Simulation summary

beta-Nb2N was studied in G₀W₀@r²SCAN, where its G0W0 electron lifetime at 2 eV equals 7.4 fs, its single-shot GW inelastic MFP of excited electrons at 2 eV equals 2.4 nm, its single-shot GW inelastic MFP of excited electrons at 5 eV equals 0.4 nm, its inelastic lifetime τ of 2 eV holes in the G0W0 approximation equals 7.6 fs and its inelastic mean free path (IMFP) of 2 eV holes from G₀W₀ equals 1.96 nm. hexagonal TiHg2 in P6/mmm (start: r²SCAN) was studied in G₀W₀@r²SCAN, where its G0W0 electron lifetime at 2 eV equals 2.2 fs, its single-shot GW inelastic MFP of excited electrons at 2 eV equals 0.6 nm, its inelastic lifetime τ of 2 eV holes in the G0W0 approximation equals 3.4 fs, its inelastic mean free path (IMFP) of 2 eV holes from G₀W₀ equals 2.3 nm and its single-shot GW inelastic MFP of excited electrons at 5 eV equals 0.8 nm. monoclinic Ti8C2N3 in C2/m was studied in G₀W₀@r²SCAN, where its G0W0 electron lifetime at 2 eV equals 4.8 fs, its single-shot GW inelastic MFP of excited electrons at 2 eV equals 0.9 nm, its single-shot GW inelastic MFP of excited electrons at 5 eV equals 0.2 nm, its inelastic lifetime τ of 2 eV holes in the G0W0 approximation equals 4.0 fs and its inelastic mean free path (IMFP) of 2 eV holes from G₀W₀ equals 0.7 nm.